We ran r2SCAN with HSE06 band edges on the interface between Ru and InAs(001) (remark: this method failed a lab check: a barrier's change between two contacts on one III–V crystal; this method failed a lab check: a barrier's change between two nitrides or other such compounds on Si or Ge) and found that its electron injection barrier is -0.328 eV and its hole injection barrier is 0.577 eV.
When a NbSb2(001) contact to CdSnP2(110) is calculated with r2SCAN+rVV10 with HSE06 band edges (remark: this method failed a lab check: a barrier's change between two metals on one substrate), the electron injection barrier is 0.668 eV and the hole injection barrier is 0.531 eV.
We ran r2SCAN+rVV10 with HSE06 band edges on a Pd3Te2(110) contact to SrUO4(01-12) (remark: this method failed a lab check: a barrier's change between two metals on one substrate) and found that its electron injection barrier is 0.63 eV and its hole injection barrier is 2.74 eV.
When 1L PtS2/Pd(100) is calculated with r2SCAN+rVV10 with HSE06 band edges (remark: this method failed a lab check: a barrier's change between two contacts, against spectra), the electron injection barrier is 1.22 eV and the hole injection barrier is 1.43 eV.
When Au3In on ZnO(0001) is calculated with r2SCAN with HSE06 band edges (remark: this method failed its lab check), the electron injection barrier is -0.14 eV and the hole injection barrier is 2.63 eV.
We ran r2SCAN+rVV10 with HSE06 band edges on a TaN(11-20) [P-62m] contact to BaAgSb(11-20) (remark: this method failed a lab check: a barrier's change between two metals on one substrate) and found that its electron injection barrier is 0.52 eV.
When a Ru2Si(100) contact to rhombohedral Al2O3(0001) is calculated with r2SCAN+rVV10 with HSE06 band edges (remark: this method failed a lab check: a barrier's change between two metals on one substrate), the electron injection barrier is 4.39 eV and the hole injection barrier is 3.80 eV.
We ran r2SCAN with HSE06 band edges on Zr3Au on diamond(001) (remark: this method failed its lab check) and found that its electron injection barrier is 4.08 eV and its hole injection barrier is 1.22 eV.
When 1L MoTe2/Sc(0001) is calculated with r2SCAN+rVV10 with HSE06 band edges (remark: this method failed a lab check: a barrier's change between two contacts, against spectra), the electron injection barrier is 0.564 eV and the hole injection barrier is 0.812 eV.
When Sr2TiO4(001) covered by Ir(111) is calculated with r2SCAN+rVV10 with HSE06 band edges (remark: the interface didn't stay intact), the electron injection barrier is 1.78 eV.
When a TiSi2(010) [Cmcm] contact to BeS(110) is calculated with r2SCAN+rVV10 with HSE06 band edges (remark: this method failed a lab check: a barrier's change between two metals on one substrate), the electron injection barrier is 1.50 eV and the hole injection barrier is 2.58 eV.
We ran r2SCAN with HSE06 band edges on NiGe on ZnS(110) (remark: this method failed a lab check: a barrier's change between two contacts on one III–V crystal; this method failed a lab check: a barrier's change between two nitrides or other such compounds on Si or Ge) and found that its electron injection barrier is 1.66 eV and its hole injection barrier is 1.70 eV.